Fe2SiS4 [P-42m], gap: own, wavelength: 249, period: 100, width: 30, height: 150 | Meep, on r2SCAN | WGP ER (λ = 249 nm) 16.9 dB | TM transmittance of the wire-grid polarizer at 249 nm 57 %